Sr3TeO6 (R-3, #148) | DFT (r2SCAN) | crystal density 5.39 g/cm3 | energy above the lowest-energy combination of other phases 20 meV atom⁻¹ | crystal binding energy relative to isolated atoms 5.01 eV per atom
CdCa4Sb4 (Cmce, #64) | r2SCAN+rVV10 | crystal density 4.80 g/cm3 | energy above the lowest-energy combination of other phases 79 meV atom⁻¹ | crystal binding energy relative to isolated atoms 3.31 eV per atom
CsS3 (P-1) | r2SCAN+rVV10 | crystal density 3.15 g/cm3 | energy above the lowest-energy combination of other phases -6 meV atom⁻¹ | crystal binding energy relative to isolated atoms 3.19 eV per atom; vs expt.: density = 3.076 g/cm³ (triclinic)
Tl2Hg3S4 (P1) | r2SCAN+rVV10 | crystal density 8.02 g/cm3 | energy above the lowest-energy combination of other phases 74 meV atom⁻¹ | crystal binding energy relative to isolated atoms 2.37 eV per atom
U6Ni6Sb5As3 (R3) | r2SCAN+rVV10 | crystal density 11.05 g/cm3 | energy above the lowest-energy combination of other phases 16 meV atom⁻¹ | crystal binding energy relative to isolated atoms 5.12 eV per atom
V2Zr2O9 (Cmce, #64) | DFT (r2SCAN) | crystal density 3.73 g/cm3 | crystal binding energy relative to isolated atoms 6.64 eV per atom
Na2BeI4 (Pnma) | DFT (r2SCAN) | crystal density 3.71 g/cm3 | energy above the lowest-energy combination of other phases 8 meV atom⁻¹ | crystal binding energy relative to isolated atoms 2.69 eV per atom
V4MgO5 (I4/mmm, #139) | DFT (r2SCAN) | crystal density 5.21 g/cm3 | crystal binding energy relative to isolated atoms 5.81 eV per atom
Sn4MgCs2 (F-43m, #216) | DFT (r2SCAN) | crystal density 4.35 g/cm3 | energy above the lowest-energy combination of other phases 68 meV atom⁻¹ | crystal binding energy relative to isolated atoms 2.53 eV per atom
ilmenite-type MnNiO3 (R-3, #148) | r2SCAN+U | crystal density 5.67 g/cm3 | energy above the lowest-energy combination of other phases -42 meV atom⁻¹
Au2MoO4 (I41/amd) | DFT (PBE) | crystal density 1.43 g/cm3 | energy above the lowest-energy combination of other phases 108 meV atom⁻¹ | crystal binding energy relative to isolated atoms 4.58 eV per atom
Li4EuTe3 (R-3m) | DFT (PBE) | crystal density 4.46 g/cm3 | energy above the lowest-energy combination of other phases 5 meV atom⁻¹ | crystal binding energy relative to isolated atoms 3.16 eV per atom
NiRa2PoO6 (Fm-3m, #225) | r2SCAN+U | crystal density 9.18 g/cm3
rutile-type RhO2 | DFT (r2SCAN) | crystal density 7.18 g/cm3 | energy above the lowest-energy combination of other phases -206 meV atom⁻¹ | crystal binding energy relative to isolated atoms 4.66 eV per atom | N(E_F) 0.44 per eV per atom; vs expt.: density = 7.2 g/cm³
NaBaGa2Sn2 (P63/mmc), no spin | DFT (r2SCAN) | crystal density 5.00 g/cm3 | crystal binding energy relative to isolated atoms 2.97 eV per atom | N(E_F) 0.19 per eV per atom
Fe2AgRbO4 (P6_322, #182) | r2SCAN+U | crystal density 4.81 g/cm3 | energy above the lowest-energy combination of other phases 192 meV atom⁻¹
HfRuSi (P-62m) | DFT (r2SCAN) | crystal density 10.98 g/cm3 | energy above the lowest-energy combination of other phases 12 meV atom⁻¹ | crystal binding energy relative to isolated atoms 6.76 eV per atom | N(E_F) 0.38 per eV per atom
TaHf2GdB6 (Pm, #6) | DFT (r2SCAN) | crystal density 10.54 g/cm3 | crystal binding energy relative to isolated atoms 6.96 eV per atom | N(E_F) 0.29 per eV per atom
boron carbide (B13C2) | DFT (r2SCAN) | crystal density 2.46 g/cm3 | energy above the lowest-energy combination of other phases -7 meV atom⁻¹ | crystal binding energy relative to isolated atoms 6.47 eV per atom | N(E_F) 0.22 per eV per atom; vs expt.: B6.5C (alloy, R-3m): density = 2.44 g/cm³ (X-ray)
GaNa9S6 (I-4, #82) | DFT (r2SCAN) | crystal density 2.13 g/cm3 | crystal binding energy relative to isolated atoms 3.10 eV per atom
SrGe3Br6 (Cc, #9) | r2SCAN+rVV10 | crystal density 4.04 g/cm3 | energy above the lowest-energy combination of other phases 57 meV atom⁻¹ | crystal binding energy relative to isolated atoms 3.31 eV per atom
AuRbTe (Pmma, #51) | r2SCAN+rVV10 | crystal density 6.41 g/cm3 | energy above the lowest-energy combination of other phases -53 meV atom⁻¹ | crystal binding energy relative to isolated atoms 3.12 eV per atom
PN2H (P2_12_12_1, #19) | DFT (PBE) | crystal density 2.48 g/cm3 | crystal binding energy relative to isolated atoms 4.42 eV per atom
C2H11P2O2N (Cm, #8) | r2SCAN+D4 | crystal density 1.27 g/cm3 | energy above the lowest-energy combination of other phases 187 meV atom⁻¹
HoNiB4 (I4/mmm) | DFT (r2SCAN) | crystal density 7.46 g/cm3 | energy above the lowest-energy combination of other phases -33 meV atom⁻¹ | N(E_F) 0.28 per eV per atom
MnFe3B4 (Pmc21) | DFT (PBE) | crystal density 6.85 g/cm3 | energy above the lowest-energy combination of other phases -4 meV atom⁻¹ | crystal binding energy relative to isolated atoms 5.87 eV per atom | N(E_F) 0.49 per eV per atom
Na2Sr2Ti4VSi2O16(PO4) (C2) | DFT (r2SCAN) | crystal density 3.76 g/cm3 | crystal binding energy relative to isolated atoms 6.14 eV per atom
Ti9Fe7O24 (P1, #1) | r2SCAN+U+rVV10 | crystal density 4.75 g/cm3 | energy above the lowest-energy combination of other phases 28 meV atom⁻¹
FeCu2SiS4 (P-4m2, #115) | DFT (r2SCAN) | crystal density 3.91 g/cm3 | energy above the lowest-energy combination of other phases 153 meV atom⁻¹ | crystal binding energy relative to isolated atoms 4.04 eV per atom | N(E_F) 0.43 per eV per atom; vs expt.: FeCu2SiS4 (orthorhombic, Pmn21): density = 3.85 g/cm³ (calculated from X-ray cell)
BaSrThO4 (Cmc21) | DFT (r2SCAN) | crystal density 6.71 g/cm3 | energy above the lowest-energy combination of other phases 111 meV atom⁻¹ | crystal binding energy relative to isolated atoms 6.36 eV per atom
AlCrTe2 (I-42d) | r2SCAN+rVV10 | crystal density 4.65 g/cm3 | energy above the lowest-energy combination of other phases 162 meV atom⁻¹ | crystal binding energy relative to isolated atoms 3.42 eV per atom
Ti2SnO5 (P21/c) | DFT (r2SCAN) | crystal density 4.74 g/cm3 | crystal binding energy relative to isolated atoms 6.18 eV per atom